Simulation summary

| Formula | Space group | System | Method | Remark | Result |
|---|---|---|---|---|---|
| CaMg2SbN | P4/mmm, tetragonal | 121Sb Mössbauer parameters | r2SCAN | - | isomer shift against InSb (Sb) 1.47 mm/s; quadrupole coupling (Sb) -7.99 mm/s; field gradient Vzz (Sb) 18.2 ×10²¹ V/m²; field gradient's asymmetry (Sb) 0.00 |
| MgS | R3m | at 600 K | r2SCAN | - | lattice thermal conductivity (a) 15 W/(m K); lattice thermal conductivity (b) 15 W/(m K); lattice thermal conductivity (c) 14 W/(m K) |
| monoclinic HfO2 | - | carbon–lutetium defect pair (C_O–Lu_Hf) | HSE06 | the host may rearrange around C_O–Lu_Hf(+5); C_O–Lu_Hf(+5) may not be converged; the host may rearrange around C_O(+6); C_O(+6) may not be converged | binding energy (positive if they attract) (Fermi level at the host's own trapped hole's level) 1.00 eV |
| MnNi9Zn2 | P4/mmm, tetragonal | - | r2SCAN | - | field gradient Vzz (Mn) -0.25 ×10²¹ V/m²; field gradient's asymmetry (Mn) 0.00; quadrupole coupling size (Mn) 2.02 MHz; highest NQR line (Mn) 0.605 MHz; field gradient Vzz (Zn) 0.15 ×10²¹ V/m²; field gradient's asymmetry (Zn) 0.00 |
| TiCoAl4 | - | (010) film, about 10 Å thick (on the ordered crystal's own axes), with Pt for the outermost Al | PBEsol | - | density of states within about 0.2 eV of the Fermi level 0.729 states/eV per atom |
| NaTl3Mo2O8 | P-3m1, trigonal | - | r2SCAN | - | electrons per atom (filled shells, O 2p) 4.8; band centre from the valence band top (filled shells, O 2p) -2.33 eV |
| monoclinic Ga2O3 | - | chlorine–nitrogen defect pair (Cl_O–N_O) | HSE06 | - | transition level above valence band (+2/+1) 1.30 eV; transition level below conduction band (+2/+1) 2.89 eV; transition level above valence band (+1/0) 1.84 eV; transition level below conduction band (+1/0) 2.34 eV |
| AgMn3Sn2S8 | R3m, rhombohedral | - | r2SCAN | - | mean Bader charge (Ag) 0.46 e; mean Bader charge (Mn) 1.31 e; mean Bader charge (Sn) 1.58 e; mean Bader charge (S) -0.94 e |
| Fm-3m La(111) on P21/c ZrO2(110) | - | - | r2SCAN+rVV10 with HSE06 band edges | this method failed a lab check: a barrier's change between two metals on one substrate | electron barrier 0.52 eV; hole barrier 4.68 eV |
| Sr2DyNbO6 | P21/c, monoclinic | magnesium substituting for dysprosium | r2SCAN with HSE06 band edges | 4f levels left out | transition level above valence band (+2/+1) 0.99 eV; transition level below conduction band (+2/+1) 3.88 eV; transition level above valence band (+1/0) 1.00 eV; transition level below conduction band (+1/0) 3.88 eV; transition level above valence band (0/-1) 1.08 eV; transition level below conduction band (0/-1) 3.79 eV |
| TaOF3 | Cmcm | - | r2SCAN+rVV10 | - | mean Bader basin volume (Ta) 8.9 Å³; mean Bader basin volume (O) 14.0 Å³; mean Bader basin volume (F) 13.6 Å³ |
| HfVAl2 | P4/mmm, tetragonal | - | r2SCAN | - | volume 16.3 Å³/atom |
| MgBeS2 | I-42d | Be vacancy, in the growth that favours it most | r2SCAN with HSE06 band edges | further charges may be stable | formation energy with Fermi level in mid gap 1.67 eV |
| Heusler Ir2MnGa | - | - | r2SCAN | - | states at the Fermi level 0.43 per eV per atom |
| C18H32CdN6O8 | C2 | F on O's site, site 4c at 0.07 0.29 0.31 | r2SCAN+rVV10 with HSE06 band edges | - | zero phonon line (hole capture at charge 0) 3.29 eV; relaxation energy (hole capture at charge 0) 1.91 eV; mean phonon energy (hole capture at charge 0) 104 meV; emission peak if radiative (hole capture at charge 0) 1.38 eV; emission width at 300 K (hole capture at charge 0) 1.07 eV |
| GeO2 | Pna21, orthorhombic | T = 300 K | r2SCAN | - | median free path (heat carriers) 18 nm; median speed (heat carriers) 2.7 km/s; median lifetime (heat carriers) 7.1 ps |
| ZnNi2O4 | I41/a, tetragonal | - | r2SCAN+U | - | vibrational free energy (50 K) 71 meV/atom; vibrational free energy (100 K) 70 meV/atom; vibrational free energy (200 K) 64 meV/atom; vibrational free energy (298 K) 50 meV/atom; vibrational free energy (600 K) -26 meV/atom; vibrational free energy (1000 K) -182 meV/atom |
| KBiMgSe3 | P21/m | - | r2SCAN+rVV10 | - | quadrupole coupling size (Bi) 146 MHz; highest NQR line (Bi) 24.3 MHz; field gradient Vzz (Mg) 0.69 ×10²¹ V/m²; field gradient's asymmetry (Mg) 0.38; quadrupole coupling size (Mg) 3.31 MHz; highest NQR line (Mg) 0.967 MHz |
| Y3Pd2Al | P4/mmm, tetragonal | - | PBEsol | - | density of states within about 0.2 eV of the Fermi level 0.620 states/eV per atom; shear modulus (Hill average) 33.81 GPa; Young's modulus (Hill average) 89.48 GPa; elastic constant C11 124.0 GPa; elastic constant C12 67.73 GPa; elastic constant C13 68.57 GPa |
| Ti3Pd3GeSi2 | P-62m, hexagonal | - | r2SCAN | - | mean Bader charge (Ti) 1.46 e; mean Bader charge (Pd) -1.00 e; mean Bader charge (Ge) -0.30 e; mean Bader charge (Si) -0.53 e |
| Sr2NiPd3Ge4 | P-4m2, tetragonal | - | r2SCAN | - | unscreened plasma energy of free electrons 4.94 eV; least unscreened plasma energy over polarisations 3.04 eV; lowest plasmon 13.10 eV; plasmonic quality −ε1/ε2 at 633 nm 0.85; sunlight absorbed by an opaque piece 34 %; daylight through a 10 nm film 41 % |
| Sc3Hf4TaN8 | R-3m, rhombohedral | - | r2SCAN | - | plasma frequency 6.04 eV; rms Fermi velocity 8.11 ×10⁵ m/s; resistivity times mean free path 11.4 ×10⁻¹⁶ Ω m²; lowest plasma frequency 5.80 eV; highest plasma frequency 6.50 eV; resistivity times mean free path along best axis 10.0 ×10⁻¹⁶ Ω m² |
| V5Ir | Cmmm, orthorhombic | under an applied pressure of 8 GPa | r2SCAN | - | reflectance at 589 nm 62.90 %; refractive index at 193 nm 1.070 |
| MgIr2Ga | P4/mmm, tetragonal | - | r2SCAN | - | permittivity at 633 nm (ε1) 2.6; permittivity at 633 nm (ε2) 12 |